DFT results

Compound & Symmetry & Theory & Volume of the conventional unit cell (16 atoms) [Å³] & Volume per atom [Å³] \\
\hline
CdIn2GeSb4 & I-42m & GGA-PBEsol & 520.0 & 32.50 \\